Formula & Space group & Theory & Result \\
\hline
Sc2RuGa2 & C2/m, monoclinic & r2SCAN & zz component of the Ru electric-field-gradient tensor in its principal axis system -8.72 ×10²¹ V/m²; EFG asymmetry (Ru) 0.61; magnitude of CQ(Ru) 97.0 MHz; highest Ru NQR frequency 27.4 MHz \\
W2RuPt & Pmmm & r2SCAN & average volume per atom 15 Å³ per atom \\